Nb4InGeC2 [P-6m2]; r2SCAN; cohesive energy E_c: 6.46 eV atom⁻¹; density of states at the Fermi energy: 0.41 per eV per atom; γ_bare: 7.68 mJ/(mol K²); density: 8.01 g/cm3
Cr6NiRh5 [Immm]; r2SCAN; cohesive energy E_c: 4.52 eV atom⁻¹; density of states at the Fermi energy: 1.04 per eV per atom; γ_bare: 29.4 mJ/(mol K²); density: 9.21 g/cm3